Simulation summary

We ran HSE06 on BiFe2ScO6 [#146] and found that its theoretical smallest direct band-gap energy Eg,dir is 3.21 eV and its theoretical Eg^SOC is 2.98 eV.